DFT results

DFT-HSE06 gives a Li-for-Al substitution (Li$_\text{Al}$) in corundum (Al$_{2}$O$_{3}$) (remark: shallow levels aren't counted) a lowest stable charge of -2 e.